Simulation summary

* Ni15PtAl4 (space group P4/mmm): r²SCAN DOS at the Fermi level 0.76 per eV per atom
* TlPaGeO5 (space group C2/c): r²SCAN average Bader volume per Tl atom 28.8 Å3, average Bader volume per Pa atom 15.9 Å3, average Bader volume per Ge atom 8.3 Å3, average Bader volume per O atom 16.3 Å3